1. TaNbWMo (No. 65): PBEsol density of states within about 0.4 eV of the Fermi level 0.690 states/eV per atom
2. anglesite (plumbous sulfate) (No. 62): r2SCAN electrons per atom (filled shells, Pb 6s) 2.0, band centre from the valence band top (filled shells, Pb 6s) -4.92 eV, electrons per atom (filled shells, Pb 6p) 0.8, band centre from the valence band top (filled shells, Pb 6p) -4.29 eV, electrons per atom (filled shells, S 3p) 1.2, band centre from the valence band top (filled shells, S 3p) -6.15 eV
3. O1-NiO2 (P-3m1): r²SCAN+U+rVV10 percent change of axes for 1 percent of volume (a) 0.04, percent change of axes for 1 percent of volume (c) 0.91
4. HfTaAl6 (No. 123): r2SCAN energy of formation -0.4 eV per atom
5. Mg4IrCu2 (R-3m): r2SCAN mean Bader charge (Mg) 1.51 e, mean Bader charge (Ir) -2.64 e, mean Bader charge (Cu) -1.70 e
6. WRe3Be8 (No. 156): r2SCAN unscreened plasma energy of free electrons 5.09 eV, least unscreened plasma energy over polarisations 4.63 eV, lowest plasmon 8.96 eV, sunlight absorbed by an opaque piece 39 %, daylight through a 10 nm film 19 %, width of hyperbolic range 0.00 eV
7. Pt3Ge (No. 140): r2SCAN volume 15 Å³ per atom
8. V(110) on TiO2(110) (brookite structure): r²SCAN+rVV10 (remark: this method failed a lab check: a work of adhesion's change between two substrates) work of separation 2.89 J/m², work of adhesion (at most twice the metal's surface energy) 2.89 J/m², contact angle 90.7 degrees
9. Cd4BeTe5 (No. 160): HSE06 computed band gap 1.7 eV
10. C2H6Br5SeTa (No. 36): LDA (remark: doubtful) mean electron mass 2.98 electron masses
11. Fr2NaAlF6 (No. 225): LDA+SOC energy of formation -3.3 eV per atom
12. BaMg2Bi2 (P-3m1): r²SCAN+SOC (remark: The undoped crystal's own electrons and holes change the coefficient by 10 μV/K or more up to 10¹⁸ per cm³ at 600 K and up to 10¹⁹ at 900 K, and the second set's often at heavier doping and lower temperature too. Those values hang on the gap, and on giving electrons and holes the same relaxation time. r2SCAN usually makes a gap too narrow. HSE06 gives these bands a gap of 0.50 eV) undoped conductivity over relaxation time (a, 300 K) 0.00016 ×10¹⁸ per Ω m s, undoped conductivity over relaxation time (a, 600 K) 0.061 ×10¹⁸ per Ω m s, undoped conductivity over relaxation time (a, 900 K) 0.58 ×10¹⁸ per Ω m s, undoped conductivity over relaxation time (c, 300 K) 5.8e-05 ×10¹⁸ per Ω m s, undoped conductivity over relaxation time (c, 600 K) 0.027 ×10¹⁸ per Ω m s, undoped conductivity over relaxation time (c, 900 K) 0.27 ×10¹⁸ per Ω m s
13. beta-gallium sesquioxide, (Ca(Ga) + v(Ga)) complex: r2SCAN (remark: Ca_Ga–v_Ga(+3) can rearrange into a lower defect; the host may rearrange around Ca_Ga–v_Ga(+3); Ca_Ga–v_Ga(0) can rearrange into a lower defect; Ca_Ga–v_Ga can rearrange into a lower defect) transition level above valence band (+3/0) -0.57 eV
14. ordered In0.25Al0.75P (No. 215), P(In) defect, at the allowed chemical potentials that minimize its formation energy: r²SCAN with HSE06 band edges formation energy with Fermi level at valence band top (charge +2) -0.80 eV, formation energy with Fermi level at valence band top (charge +1) 0.41 eV, formation energy with Fermi level at valence band top (charge 0) 2.00 eV, formation energy with Fermi level at valence band top (charge -1) 4.16 eV, formation energy with Fermi level at valence band top (charge -2) 6.85 eV
15. Rb2PdSSe (100) (No. 36), film thickness 3.7 Å: PBEsol surface ionization energy 3.0 eV
16. CoSn2 (cobalt distannide) (No. 140), (100) plane strained biaxially by +0.8%: r2SCAN density of states within about 0.2 eV of the Fermi level 0.468 states/eV per atom, energy relative to the unstrained cell 1.793 meV/atom, mean in-plane stress, positive in tension 1.925 GPa
17. KLi2As (No. 59), T = 300 K: r2SCAN lattice thermal conductivity (a) 4.1 W/(m K), lattice thermal conductivity (b) 2.2 W/(m K), lattice thermal conductivity (c) 1.4 W/(m K)
18. VPt12Al3 (P4/mmm): r2SCAN volume 15 Å³ per atom
19. YMgInS4 (No. 91): r²SCAN+rVV10 computed band gap 2.8 eV
20. Pd3Ag2S (P4132): r2SCAN interband ε2 (0.5 eV) 19, interband ε2 (0.75 eV) 19, interband ε2 (1 eV) 34, interband ε2 (1.25 eV) 29, interband ε2 (1.5 eV) 18, interband ε2 (2 eV) 13
21. ordered Zr0.5Ti0.5Pd7 (No. 123): r2SCAN absorption of a small sphere in water (400 to 700 nm) 12 μm²/μm³, absorption of a small sphere in water (700 to 1350 nm) 4.2 μm²/μm³
22. NbCo2Pt (No. 225): PBEsol lowest optical phonon at the zone centre (negative if imaginary) 131.8 cm⁻¹
23. Bi3Al5O12 (No. 230): HSE06 net moment 0.0 μB per atom
24. Li2RuF6 (No. 136): r2SCAN mean Bader basin volume (Li) 2.9 Å³, mean Bader basin volume (Ru) 10.5 Å³, mean Bader basin volume (F) 13.4 Å³